DFT results

Within DFT-r2SCAN, SrIn7 (space group Fm-3m) is found to have a distance to the convex hull of 87 meV atom⁻¹, an E_coh of 2.50 eV per atom, a DOS(EF) of 0.53 per eV per atom, a bare electronic specific heat coefficient γ of 9.92 mJ/(mol K²) and a ρ of 6.75 g cm⁻³.
BiIn2S4 (space group Imma) was studied in r2SCAN+rVV10, where its distance to the convex hull equals 120 meV atom⁻¹, its E_coh equals 3.42 eV per atom, its DOS(EF) equals 0.25 per eV per atom, its bare electronic specific heat coefficient γ equals 4.06 mJ/(mol K²), its ρ equals 5.25 g cm⁻³ and its ΔEf with SOC equals -0.497 eV per atom.
Mg3ZrCo8 (space group P3m1) was studied in DFT-r2SCAN, where its distance to the convex hull equals 11 meV atom⁻¹, its E_coh equals 4.12 eV per atom, its DOS(EF) equals 0.78 per eV per atom, its bare electronic specific heat coefficient γ equals 22.2 mJ/(mol K²) and its ρ equals 6.57 g cm⁻³.
Co2TaS3 (space group P21/m) was studied in r2SCAN+rVV10, where its distance to the convex hull equals 173 meV atom⁻¹, its E_coh equals 5.24 eV per atom, its DOS(EF) equals 0.03 per eV per atom, its bare electronic specific heat coefficient γ equals 0.42 mJ/(mol K²), its ρ equals 6.25 g cm⁻³ and its ΔEf with SOC equals -0.648 eV per atom.
GdCoIn5 (space group P4/mmm) was studied in DFT-r2SCAN, where its distance to the convex hull equals 2 meV atom⁻¹, its E_coh equals 3.27 eV per atom, its DOS(EF) equals 0.33 per eV per atom, its bare electronic specific heat coefficient γ equals 5.46 mJ/(mol K²) and its ρ equals 8.45 g cm⁻³.
Within DFT-r2SCAN, Ir5Zn2GaB2 (space group P4/mbm) is found to have a distance to the convex hull of 22 meV atom⁻¹, an E_coh of 5.70 eV per atom, a DOS(EF) of 0.22 per eV per atom, a bare electronic specific heat coefficient γ of 5.2 mJ/(mol K²), a ρ of 15.52 g cm⁻³ and a ΔEf with SOC of -0.303 eV per atom.
Sc2MgBi (space group P4/mmm) was studied in DFT-r2SCAN, where its distance to the convex hull equals 89 meV atom⁻¹, its E_coh equals 3.42 eV per atom, its DOS(EF) equals 0.14 per eV per atom, its bare electronic specific heat coefficient γ equals 1.32 mJ/(mol K²), its ρ equals 5.64 g cm⁻³ and its ΔEf with SOC equals -0.384 eV per atom.
Within DFT-r2SCAN, CaLa2Sc (space group P4/mmm) is found to have a distance to the convex hull of 76 meV atom⁻¹, an E_coh of 3.42 eV per atom, a DOS(EF) of 1.18 per eV per atom, a bare electronic specific heat coefficient γ of 11.12 mJ/(mol K²) and a ρ of 4.17 g cm⁻³.
Within DFT-r2SCAN, Li2MnTiSe4 (space group P2/m) is found to have a distance to the convex hull of 17 meV atom⁻¹, an E_coh of 3.89 eV per atom, a DOS(EF) of 0.15 per eV per atom, a bare electronic specific heat coefficient γ of 2.88 mJ/(mol K²) and a ρ of 4.66 g cm⁻³.
Within DFT-r2SCAN, ZrTaOs (space group Imma) is found to have a distance to the convex hull of 12 meV atom⁻¹, an E_coh of 7.71 eV per atom, a DOS(EF) of 0.73 per eV per atom, a bare electronic specific heat coefficient γ of 5.19 mJ/(mol K²), a ρ of 13.9 g cm⁻³ and a ΔEf with SOC of -0.470 eV per atom.
Within DFT-r2SCAN, Sc3MgN (space group C2/m) is found to have a distance to the convex hull of 73 meV atom⁻¹, an E_coh of 4.54 eV per atom, a DOS(EF) of 0.53 per eV per atom, a bare electronic specific heat coefficient γ of 6.20 mJ/(mol K²) and a ρ of 3.02 g cm⁻³.
Within DFT-r2SCAN, Eu2ZnGa (space group Fm-3m) is found to have a distance to the convex hull of 3 meV atom⁻¹, an E_coh of 2.59 eV per atom, a DOS(EF) of 0.73 per eV per atom, a bare electronic specific heat coefficient γ of 6.88 mJ/(mol K²) and a ρ of 7.04 g cm⁻³.
Within r2SCAN+rVV10, Cu2ZrTe3 (space group P21/m) is found to have a distance to the convex hull of 23 meV atom⁻¹, an E_coh of 4.20 eV per atom, a DOS(EF) of 0.05 per eV per atom, a bare electronic specific heat coefficient γ of 0.66 mJ/(mol K²), a ρ of 6.42 g cm⁻³ and a ΔEf with SOC of -0.565 eV per atom.
Within r2SCAN+rVV10, ZrSbSe4 (space group C2/m) is found to have a distance to the convex hull of 69 meV atom⁻¹, an E_coh of 4.12 eV per atom, a DOS(EF) of 0.35 per eV per atom, a bare electronic specific heat coefficient γ of 4.98 mJ/(mol K²), a ρ of 5.47 g cm⁻³ and a ΔEf with SOC of -0.855 eV per atom.
Within r2SCAN+U, NiMn4O8 (space group C2/m) is found to have a distance to the convex hull of 118 meV atom⁻¹, a DOS(EF) of 0.31 per eV per atom, a bare electronic specific heat coefficient γ of 9.6 mJ/(mol K²) and a ρ of 4.76 g cm⁻³.
Sr8Ag2Zn (space group Cm) was studied in DFT-r2SCAN, where its distance to the convex hull equals 74 meV atom⁻¹, its E_coh equals 2.03 eV per atom, its DOS(EF) equals 0.70 per eV per atom, its bare electronic specific heat coefficient γ equals 18.3 mJ/(mol K²) and its ρ equals 3.45 g cm⁻³.
ScHf2P3 (space group Pnma) was studied in DFT-r2SCAN, where its distance to the convex hull equals 28 meV atom⁻¹, its E_coh equals 5.99 eV per atom, its DOS(EF) equals 0.36 per eV per atom, its bare electronic specific heat coefficient γ equals 5.16 mJ/(mol K²), its ρ equals 7.59 g cm⁻³ and its ΔEf with SOC equals -1.503 eV per atom.
Y4ZnSn3 (space group Pmm2) was studied in DFT-r2SCAN, where its distance to the convex hull equals 63 meV atom⁻¹, its E_coh equals 4.22 eV per atom, its DOS(EF) equals 0.62 per eV per atom, its bare electronic specific heat coefficient γ equals 11.68 mJ/(mol K²), its ρ equals 6.02 g cm⁻³ and its ΔEf with SOC equals -0.750 eV per atom.
Y12ZrIn3 (space group P4/mmm) was studied in DFT-r2SCAN, where its distance to the convex hull equals 64 meV atom⁻¹, its E_coh equals 4.11 eV per atom, its DOS(EF) equals 0.82 per eV per atom, its bare electronic specific heat coefficient γ equals 31.0 mJ/(mol K²) and its ρ equals 5.31 g cm⁻³.
Na3Cr3TaS8 (space group C2/m) was studied in DFT-r2SCAN, where its distance to the convex hull equals 41 meV atom⁻¹, its E_coh equals 4.24 eV per atom, its DOS(EF) equals 0.13 per eV per atom, its bare electronic specific heat coefficient γ equals 4.5 mJ/(mol K²), its ρ equals 3.88 g cm⁻³ and its ΔEf with SOC equals -1.219 eV per atom.
Within DFT-r2SCAN, ZrCoCuAl (space group F-43m) is found to have a distance to the convex hull of 51 meV atom⁻¹, an E_coh of 4.88 eV per atom, a DOS(EF) of 0.31 per eV per atom, a bare electronic specific heat coefficient γ of 2.92 mJ/(mol K²) and a ρ of 6.82 g cm⁻³.
Within r2SCAN+rVV10, Ag5Br5Cl2 (space group P-1) is found to have a distance to the convex hull of 25 meV atom⁻¹, an E_coh of 2.60 eV per atom, a DOS(EF) of 0.40 per eV per atom, a bare electronic specific heat coefficient γ of 11.4 mJ/(mol K²) and a ρ of 5.72 g cm⁻³.
Ba2BiCu4O8 (space group Cmmm) was studied in r2SCAN+U, where its distance to the convex hull equals 59 meV atom⁻¹, its DOS(EF) equals 0.16 per eV per atom, its bare electronic specific heat coefficient γ equals 5.5 mJ/(mol K²), its ρ equals 6.91 g cm⁻³ and its ΔEf with SOC equals -1.437 eV per atom.
Within r2SCAN+rVV10, Ca2Zn3Bi4 (space group Cmce) is found to have a distance to the convex hull of 90 meV atom⁻¹, an E_coh of 2.55 eV per atom, a DOS(EF) of 0.33 per eV per atom, a bare electronic specific heat coefficient γ of 6.93 mJ/(mol K²), a ρ of 7.92 g cm⁻³ and a ΔEf with SOC of -0.350 eV per atom.